First-principles data

Q: What does SevenNet-l3i5 (machine-learned potential) give for TaMoC2 (Pmm2)?
A: The cell volume V is 43.71 Å³, the number of atoms in the cell is 4 and the volume per atom is 10.93 Å³.

Q: What does PET-OMAD-S (machine-learned potential) give for Ge<sub>3</sub>As<sub>4</sub> (P-43m)?
A: The unit cell volume is 158.7 Å³, the number of formula units Z is 1 and the volume per atom is 22.67 Å³.

Q: What does MACE-MPA-0 (machine-learned potential) give for ordered Ta<sub>0.125</sub>Nb<sub>0.875</sub>P (Fmm2)?
A: The unit cell volume (64 atoms) is 991.8 Å³.

Q: What does PBEsol give for Fe<sub>3</sub>AlH (Pm-3m)?
A: The cell volume V (Z = 1) is 48.02 Å³.

Q: What does vdW-DF-C09 give for SrCaAuP (F-43m)?
A: The volume of the unit cell (Z = 4) is 381.0 Å³.

Task: estimate the r2SCAN+U result for CuTiF<sub>6</sub> (C2/c).
Answer: cell volume (32 atoms) 388.2 Å³

Task: estimate the r2SCAN result for Ti<sub>3</sub>MoSi<sub>4</sub> (Pmmm).
Answer: cell volume V 114.9 Å³ and number of atoms in the cell 8

Task: estimate the r2SCAN+SOC result for YPd<sub>4</sub>CuGa<sub>2</sub> (P4/mmm).
Answer: volume of the conventional unit cell 125.8 Å³, number of formula units Z 1 and volume per atom 15.73 Å³